Computed values

We ran r2SCAN+rVV10 on BaO(100) on MnO(100) and found that its work of separation is 0.683 J/m², its shortest distance across is 1.99 Å and its interface dipole is -1.08 eV.